## cobalt sesquiselenide (Co2Se3), (0001)-oriented slab, about 10 Å thick, with Fe for the outermost Co
HSE06 results
near-EF spin polarization: 49.61 %

## C1 In1 La1 Ti2 [P4/mmm, No. 123], on the lattice of LaTi2AlC
SCAN+rVV10 results
near-EF spin polarization: 27.82 %
largest single-site spin moment (m_max): 0.565 μ_B